Calculated properties

r²SCAN+rVV10 gives Am1 Cs1 P1 S4 (space group P2₁/m, no. 11) a P–S nearest-neighbor distance of 2.03 Å, an Am–S nearest-neighbor distance of 2.93 Å and a Cs–S nearest-neighbor distance of 3.46 Å.

r²SCAN+U gives Al1 B2 Fe1 O6 (space group R3̄, no. 148) (absolute temperature 300 K) a lattice thermal conductivity along the a axis of 22 W/(m·K), a κ_lat (b axis) of 22 W/(m·K) and a lattice thermal conductivity along [001] of 19 W/(m·K).

r²SCAN predicts that Be1 Fe1 S2 (space group R3m, no. 160) has a shear modulus μ of 39 GPa and a Young's modulus of 100 GPa.

HSE06+BSE gives F5 Lu1 Sr1 (space group Immm, no. 71) (cell parameters taken from SrScF₅) (remark: doubtful) an EB of the lowest-lying direct exciton of 3.431 eV, a lowest bright exciton energy of 5.261 eV and an index of refraction at 589 nm (excitons included) of 1.465.

r²SCAN+U predicts that Ce1 Cr1 Cs1 O4 (space group Imma, no. 74) has a hole effective mass along [010] of 2.9 m_0, an effective hole mass parallel to a of 3.3 m_0 and an effective mass of holes in the c direction of 4.3 m_0.

PBEsol+SOC gives an iridium-for-silicon substitution in low cristobalite (silicon dioxide) (1 out of 8) (remark: doubtful: the moment doesn't fit the electron count, so bands are partly filled on this k-mesh) a cell spin magnetic moment of 2.75 μ_B, a maximum spin magnetic moment on a single atom of 1.611 μ_B and a largest orbital moment magnitude on any atom of 0.373 μ_B.

PET-OMat-S (machine-learned potential) gives Ag1 Li2 Na2 Rb3 Te4 (space group Fmm2, no. 42) a lowest zone-centre optic mode frequency (negative when imaginary) of -52.57 cm⁻¹.

r²SCAN+rVV10 gives Na1 Pa2 Rb1 S5 (space group I4/mcm, no. 140) a mean Rb Bader volume of 28.0 Å^3, a mean Na Bader volume of 9.5 Å^3, a mean Pa Bader volume of 19.0 Å^3 and a mean S Bader volume of 28.8 Å^3.

MACE-MPA-0 (machine-learned potential) predicts that SnSi4CGe4 (space group I-4m2) (+4.5% shear strain between [110] and [001]) has an E_strain of 3.455 meV per atom and a τ_shear of 1.243 GPa.

the study of a defect (r²SCAN, against HSE06's band edges) predicts that a thallium-for-magnesium substitution in ordered Mg₀.₂₅Zn₀.₇₅S (space group P4̄3m, no. 215) has a defect formation energy E_f (EF at midgap, most favorable chemical potentials) of 0.62 eV.

LDA predicts that Ge1 Li1 N1 O1 (space group R3m, no. 160) (remark: doubtful) has a harmonic mean of the directional hole effective masses of 1.202 m_0.

r²SCAN+rVV10 and HSE06 gives C₄H₆CuO₅ (space group Pmn2₁, no. 31) a largest longitudinal component of the piezoelectric stress tensor in any direction of 0.24 C/m², a max. longitudinal piezo coefficient d of 5.8 pC/N, a highest shear-mode piezoelectric charge coefficient of 10.1 pC/N, a magnitude of dh of 3.3 pC/N, a max. longitudinal piezo voltage constant g of 155 mV m/N and a maximum k_t² of 2.8 %.

r²SCAN predicts that Er1 Ru1 Si1 (space group Pnma, no. 62) has a C11 of 241 GPa, a C12 of 97.4 GPa, a C13 of 97.0 GPa, a C22 of 220 GPa, a C23 of 138 GPa and a C33 of 195 GPa.

GGA-PBEsol predicts that Al1 Mo1 (space group P4/mmm, no. 123) has a lowest zone-centre optic mode frequency (negative when imaginary) of 203.2 cm⁻¹.

WC predicts that a neutral Sr interstitial in SrInBi2 (space group P4/mmm) (32-atom cell, from the pure elements) (remark: doubtful: it includes the strain energy of another functional's geometry) has a ΔEf of -0.71 eV.

r²SCAN gives ordered Na₀.₅Li₂.₅Sn₂ (space group R3m, no. 160) a zz component of the Na electric-field-gradient tensor in its principal axis system of 0.43 ×10²¹ V/m², a η of the EFG at Na of 0.00, a magnitude of e²qQ/h at the Na site of 1.09 MHz and a position of the highest-frequency peak in the sodium NQR spectrum of 0.547 MHz.

r²SCAN predicts that Ba1 Ge2 Li2 Mg2 (space group R3̄m, no. 166) has a Li–Ge nearest-neighbor distance of 2.66 Å, a Mg–Ge nearest-neighbor distance of 2.79 Å and a Ba–Mg nearest-neighbor distance of 3.57 Å.

r²SCAN+rVV10 predicts that Fe1 Ge1 O1 Te1 (space group Pbcm, no. 57) has a hole density-of-states effective mass of 1.2 m_0, a valence-band effective DOS at 300 K of 3.2e+19 per cm³ and an energy separation to the next valence band of the same spin of 0.05 eV.

HSE predicts that Hf2 O8 Pb1 Si1 (space group Cmm2, no. 35) (cell parameters taken from Hf₂SnSiO₈) has a theoretical energy band gap of 3.32 eV.

r²SCAN gives La3Ni3Al (space group Cmcm) an electronic DOS at the Fermi energy of 0.80 per eV per atom.

r²SCAN gives C5 Hf1 Si4 (space group P3m1, no. 156) (remark: without LO-TO splitting) a highest phonon wavenumber at q = 0 (without LO–TO splitting) of 907 cm⁻¹.

r²SCAN+SOC gives Y substituting for Ca (15-fold site) in Ca3Cu8Ga3 (space group P-1) (1 in 6) (remark: doubtful: it includes the strain energy of another functional's geometry) a substitutional energy of -0.79 eV.

GGA-PBEsol predicts that CrAg8 (space group I4/mmm) has a polycrystalline transverse sound velocity of 1.867 km s⁻¹ and an elastic-constant Debye temperature TD of 245.7 K.

HSE predicts that a silicon-for-oxygen substitution in O6 Ru2 Sr1 (space group P3̄1m, no. 162) (16.7% Si-doped) has a theoretical energy separation between the highest filled and lowest empty states of 0.000 eV.

r²SCAN predicts that Cd1 Tc2 Ti3 (space group P4/mmm, no. 123) has a K0 of 151 GPa.

GGA-PBEsol predicts that Ge1 Hf1 Pt1 (space group Pnma, no. 62) has a D_calc of 14.95 g/cm³, an energy relative to competing phases of 21 meV per atom and an electronic DOS g(EF) of 0.07 per eV per atom.

r²SCAN+rVV10 with HSE06 band edges predicts that P4/nmm LaCuOSe(102)/Fm3̄m BaO(100) has a VBO (film relative to the substrate) of 1.48 eV and a CBO (film relative to the substrate) of 0.877 eV.

r²SCAN predicts that Ni2 Pd1 Sb6 (space group P3̄1m, no. 162) has a mean atomic volume of 22.1 A^3/atom.

r²SCAN predicts that Li2Cd2O3 (space group C2/m) has an occupation n_4d per Cd atom of 9.9, a normalized first moment of the occupied Cd 4d projected density of states about the VBM of -7.14 eV, an occupation n_2p per O atom of 5.3 and a normalized first moment of the occupied O 2p projected density of states about the VBM of -2.10 eV.

r²SCAN+SOC predicts that Ba2 Mn1 O6 Te1 (space group Fm3̄m, no. 225) has an anisotropy constant K of -0.080 MJ/m³ and a magnetocrystalline anisotropy (MCA) of -0.070 meV per magnetic atom.

r²SCAN predicts that Li2 Pt1 S2 (space group Cmc2₁, no. 36) has a D_calc of 5.489 g/cm³, a mean nearest-neighbour distance of 2.435 Å, a lattice parameter along the a axis of 3.511 Å, a b of 9.134 Å, a unit-cell parameter c of 10.30 Å and an average distance from the Li site to the atoms in its nearest-neighbour shell of 2.770 Å.

r²SCAN+rVV10 predicts that Cu2 K1 La1 S6 Sb2 (space group Pmn2₁, no. 31) has a theoretical energy band gap of 1.04 eV.